Simulation summary

## CaZr2Ru2 in I4/mmm
r2SCAN+rVV10 results
unit cell volume: 218.1 Å³
number of atoms in the cell: 10

## Sc3HfZr2Ni6 in C2/m
PET-OMat-S (machine-learned potential) results
conventional cell volume (24 atoms): 386.2 Å³

## YCuZnAl2 in I4mm
LDA results
unit-cell volume (Z = 2): 167.7 Å³
volume per atom: 16.77 Å³

## AlBN2 in P-4m2
MACE-MPA-0 (machine-learned potential) results
cell volume V (Z = 1): 32.58 Å³

## Hg2SeTe in Cm
r2SCAN results
conventional cell volume: 260.3 Å³
number of formula units Z: 2

## In2Si2O7 in C2/m
r2SCAN results
volume of the conventional unit cell (Z = 2): 263.8 Å³

## rutile NiF2
WC results
unit cell volume (6 atoms): 65.63 Å³

## Cd4BeSe2Te3 in Imm2
BEEF-vdW results
unit cell volume: 629.7 Å³
number of formula units Z: 2

## TaC in P63mc
PBEsol results
cell volume V: 220.2 Å³
number of atoms in the cell: 16

## KSbSe2 in P-1
r2SCAN+D3 results
cell volume (16 atoms): 483.0 Å³
volume per atom: 30.19 Å³

## La3AlSn3 in C2/m
r2SCAN results
volume of the unit cell: 829.4 Å³
number of formula units Z: 4
volume per atom: 29.62 Å³

## ZrTiMn2Ge2 in Amm2
r2SCAN results
unit-cell volume: 585.4 Å³
number of atoms in the cell: 36

## KC in Immm
WC results
cell volume: 204.9 Å³
number of atoms in the cell: 8
volume per atom: 25.62 Å³

## NaLiNi2F6 in R3
r2SCAN+U results
conventional cell volume (hexagonal axes): 327.6 Å³
number of atoms in the cell: 30
volume per atom: 10.92 Å³

## ordered Ga0.75Al0.25As in P-4m2
GFN1-xTB (tight binding) results
cell volume (8 atoms): 187.2 Å³

## CO in F-43m
optPBE-vdW results
conventional cell volume: 84.64 Å³
number of formula units Z: 4
volume per atom: 10.58 Å³